Compound, Symmetry, Functional, Result
TiZrCa₂O₆, "I4/m, #87", rigid-ion Morse (force field), unit cell volume 245.6 Å³; number of atoms in the cell 20; volume per atom 12.28 Å³
Pd2Sb, Cmc21, r2SCAN meta-GGA, unit cell volume (24 atoms) 422.2 Å³
Nb4Ag3, P6/mmm, r²SCAN+rVV10, unit cell volume (Z = 1) 122.7 Å³
RbAsS2, Cc, SevenNet-0 (machine-learned potential), unit cell volume 558.9 Å³; number of atoms in the cell 16; volume per atom 34.93 Å³
KYF4, R-3m, DFT-LDA, "unit cell volume (hexagonal axes, Z = 3) 266.2 Å³; volume per atom 14.79 Å³"
MgZnGe, P4/nmm, DFT (PBE), unit cell volume 111.5 Å³; number of formula units Z 2; volume per atom 18.59 Å³
Al₃In₂P₄Sb, "R3m, #160", HSE06 hybrid DFT, "unit cell volume (hexagonal axes, 30 atoms) 725.7 Å³"
Na2PtH4, I4/mmm, r2SCAN meta-GGA, unit cell volume (14 atoms) 179.8 Å³; volume per atom 12.84 Å³
Ru₃Ni₃Nb₂, "Pmmm, #47", r2SCAN meta-GGA, unit cell volume (Z = 1) 106.5 Å³
MnLi₁₀O₆, "Pc, #7", r²SCAN+U, unit cell volume 299.2 Å³; number of atoms in the cell 34
W7Cr, C2/m, DFT (PBE), unit cell volume 250.1 Å³; number of atoms in the cell 16
α-Pd₃Nb, -, PET-MAD-S 1.6 (machine-learned potential), unit cell volume 122.4 Å³; number of formula units Z 2
hexagonal GSST (Ge₂Sb₂TeSe₄), -, r²SCAN+D4, unit cell volume (9 atoms) 233.1 Å³
Ta₂MnO₆, "P4₂/mnm, #136", r²SCAN+U, unit cell volume 212.9 Å³; number of formula units Z 2
In₃NaP₂Te₂, "P4̄m2, #115", r2SCAN meta-GGA, unit cell volume 250.6 Å³; number of atoms in the cell 8
AgCaAs, "P6₃/mmc, #194", DFT (PBE), unit cell volume 137.5 Å³; number of atoms in the cell 6
InCd₂KSe₄, "I4̄2m, #121", r2SCAN meta-GGA, unit cell volume (16 atoms) 493.1 Å³
Ru₅Ti₃Ge₂, "R3̄m, #166", r2SCAN meta-GGA, "unit cell volume (hexagonal axes, 30 atoms) 417.0 Å³"
RhIrSrS₆, "P312, #149", HSE06 hybrid DFT, unit cell volume 177.3 Å³; number of formula units Z 1
GaAuSr, "Imm2, #44", r2SCAN meta-GGA, unit cell volume (Z = 4) 286.6 Å³; volume per atom 23.88 Å³
YLaO₃, "P3m1, #156", r2SCAN meta-GGA, unit cell volume (Z = 1) 75.05 Å³
ZnCd₃Se₄, "R3m, #160", r2SCAN meta-GGA, unit cell volume (hexagonal axes) 654.5 Å³; number of formula units Z 3
Pb₃CdTeSSe₂, "Amm2, #38", DFT (PBEsol), unit cell volume (Z = 2) 452.4 Å³
EuK₂P₂S₇, "C2, #5", r²SCAN+rVV10, unit cell volume 1251 Å³; number of atoms in the cell 48
Mn₃VTiZr, "R3m, #160", r2SCAN meta-GGA, unit cell volume (hexagonal axes) 281.9 Å³; number of atoms in the cell 18; volume per atom 15.66 Å³
UCaBa₂O₆, "Fm3̄m, #225", MACE-MPA-0 (machine-learned potential), unit cell volume 677.7 Å³; number of formula units Z 4
SrLaSb₂As₂, "Amm2, #38", r2SCAN meta-GGA, unit cell volume 342.9 Å³; number of formula units Z 2
Sr3CaAu4P4, C2/m, r²SCAN+SOC, unit cell volume (24 atoms) 538.8 Å³
Al₆ZnCa₂, "C2/m, #12", r²SCAN+SOC, unit cell volume (Z = 2) 359.5 Å³; volume per atom 19.97 Å³
MnRu4, R-3m, revTPSS, "unit cell volume (hexagonal axes, Z = 3) 192.7 Å³"
GaHgCdCuSe₄, "C2, #5", DFT (PBEsol), unit cell volume 398.2 Å³; number of formula units Z 2
ullmannite-type IrSbSe, -, r2SCAN meta-GGA, unit cell volume 241.7 Å³; number of formula units Z 4